We ran r2SCAN+U on Fe4BaO7 (P1) and found that its magnetic moment is 0.00 μB per formula unit.
We ran HISS on GaFe3Si2 (P6/mmm) (remark: other calculations of this phase find no net moment) and found that its net moment is 6.30 μB/formula unit.
We ran DFT (r2SCAN) on Be4Pd5P (R-3m) and found that its magnetic moment is 0.00 μB/formula unit.
We ran r2SCAN+U+rVV10 on FeOBr (Pmmn) and found that its net magnetic moment is 0.00 μB per formula unit.
When cesium gadolinium sulfate (CsGd(SO4)2) (R32) is calculated with DFT (r2SCAN), the magnetic moment is 7.00 μB/formula unit.
When YGd15O20Se4 (P3m1) is calculated with DFT (r2SCAN) (remark: the magnetic order is undecided), the total magnetic moment is 7.00 μB per formula unit.
We ran DFT (r2SCAN) on RbGaGe2O6 (Fdd2) and found that its magnetic moment per formula unit is 0.00 μB.
We ran TM on Fe2TiSr3O9 (P4/mmm) and found that its total spin moment is 7.00 μB per formula unit.